With r2SCAN meta-GGA, we obtain for Zr2Cd (space group I4/mmm) an interband ε2 (0.5 eV) of 56, an interband ε2 (0.75 eV) of 49, an interband ε2 (1 eV) of 34, an interband ε2 (1.25 eV) of 32, an interband ε2 (1.5 eV) of 29 and an interband ε2 (2 eV) of 21.
Calculations on TaRhIrCu (space group F-43m) with r2SCAN meta-GGA yield an interband ε2 (3 eV) of 23 and an interband ε2 (5 eV) of 11.
With r2SCAN meta-GGA, we obtain for DyRhGe (space group No. 62) an interband ε2 (3 eV) of 12 and an interband ε2 (5 eV) of 8.3.
Calculations on ScNi₄Au (space group No. 216) with r2SCAN meta-GGA yield an interband ε2 (0.5 eV) of 77, an interband ε2 (0.75 eV) of 56, an interband ε2 (1 eV) of 60, an interband ε2 (1.25 eV) of 47, an interband ε2 (1.5 eV) of 38 and an interband ε2 (2 eV) of 21.